Calculated properties

Task: estimate the r2SCAN+rVV10 result for amorphous AlOxNy (N/(N+O) = 0.39) (remark: a learned potential made the glass; this method failed its lab check; its conductivities tend to be low).
Answer: Allen-Feldman thermal conductivity at 600 K 1.89 W/m-K

Task: estimate the DFT (r2SCAN) result for the silver zinc gallium selenide AgZn2GaSe4 (space group I-42m) (calculated at 300 K).
Answer: lattice thermal conductivity κL of an individual 100 nm crystallite along the a axis 1.9 W/m-K, κL along b in a single 100 nm grain 1.9 W/m-K and κL along c in a single 100 nm grain 1.7 W/m-K

Task: estimate the DFT (r2SCAN) result for HgZn3S4 (space group P-43m).
Answer: powder SHG coefficient 17.4 pm/V, largest second-harmonic generation d coefficient for all-parallel polarisations 23.7 pm/V, index of refraction (n) 2.475 and Miller's delta 0.129 pm/V

Q: What does DFT (r2SCAN) give for B19 WIr (calculated at 600 K) (remark: metallic, and in good metals electrons carry most of the heat; by r2SCAN, their part is 62 W/(m K) at 300 K; the lattice part leaves out scattering by electrons, so may be too high)?
A: The lattice thermal conductivity κL is 17 W/m-K, the κL (isotopically pure) is 18 W/m-K, the κL at 100 nm grain size is 13 W/m-K, the phonon thermal diffusivity is 6.4 mm²/s, the volumetric heat capacity at constant volume is 2.75 MJ/(m³ K) and the heat-capacity-weighted phonon–phonon linewidth in per cent of frequency is 0.46.

Q: What does r2SCAN+rVV10 with HSE06 band edges give for orthorhombic PbBr2(100) covered by tetragonal InGaSb2(100) [zincblende (110)]?
A: The valence band offset Ev(InGaSb2) − Ev(PbBr2) is 2.83 eV.

Q: What does hybrid DFT (HSE06) give for Zn3S2Se (space group I-4m2) (-1.5% biaxial strain in the (100) plane)?
A: The computed lowest direct band-gap energy E_dir is 2.951 eV.

Task: estimate the DFT (r2SCAN) result for YbThGe2O7 (space group C2).
Answer: DOS at the Fermi level 0.30 per eV per atom

Task: estimate the r2SCAN+U+rVV10 and r2SCAN+U and r2SCAN result for NiO2 (space group R-3m).
Answer: most intense Raman peak 605 cm⁻¹, % of total integrated Raman intensity in the dominant peak 54, scattering efficiency of the most intense Raman band 2700 ×10⁻⁹ per cm per sr, total Raman scattering efficiency 5000 ×10⁻⁹ per cm per sr and mean optical dielectric constant 9.44

Task: estimate the HSE06 + SOC result for electron transport in Ca2SnO2S2 (space group C2/m).
Answer: Seebeck coefficient (1e+18 cm⁻³ doping, 300 K) -620 μV/K, Seebeck coefficient (1e+19 cm⁻³ doping, 300 K) -422 μV/K, Seebeck coefficient (1e+20 cm⁻³ doping, 300 K) -230 μV/K and Seebeck coefficient (1e+21 cm⁻³ doping, 300 K) -67 μV/K

Q: What does DFT (r2SCAN) give for the scandium zirconium sulfide Sc3Zr2S8 (space group C2/m)?
A: The DOS at the Fermi level is 0.22 per eV per atom.

Q: What does the RPA on the spins' coupling (on r2SCAN+U's orbitals) give for CaFe2Si4O12 (space group C2)?
A: The FM stabilisation energy in the random-phase approximation (RPA) is -5 meV per magnetic atom.

Q: What does r2SCAN+rVV10 give for the sodium lithium palladium oxide NaLiPd3O4 (space group Imm2) (remark: doubtful: the cell and its end members may not have kept one structure)?
A: The excess enthalpy over a mechanical mixture of Immm Na2Pd3O4 and Immm Li2Pd3O4 is 8.752 meV atom⁻¹.

Task: estimate the r2SCAN+rVV10 result for Y4BCl5 (space group C2/m).
Answer: ε″ (interband, 0.5 eV) 8.1, ε″ (interband, 0.75 eV) 0.88, ε″ (interband, 1 eV) 0.49, ε″ (interband, 1.25 eV) 1.0, ε″ (interband, 1.5 eV) 2.5 and ε″ (interband, 2 eV) 6.3

Task: estimate the DFT (r2SCAN) result for intermetallic La8Co4Ag (space group C2/m).
Answer: Drude plasma frequency 1.97 eV, Fermi velocity vF (rms) 2.33 ×10⁵ m/s, resistivity–mean free path product (ρλ) 32.2 ×10⁻¹⁶ Ω m², minimum plasma frequency 1.71 eV, ωp,max 2.30 eV and resistivity–mean free path product along the best axis 24.4 ×10⁻¹⁶ Ω m²

Task: estimate the r2SCAN with HSE06 band edges result for a V_Be center in ZnBeGe2N4 (space group I-4) (Δμ from equilibrium with the host's decomposition products) (remark: further charges may be stable).
Answer: defect formation energy ΔHD,q (q = -1, EF = EV) 6.74 eV and defect formation energy ΔHD,q (q = -2, EF = EV) 8.45 eV

Task: estimate the DFT (LDA) result for CdMg2Se2Te (space group Cmc21).
Answer: computed lowest direct band-gap energy E_dir 1.551 eV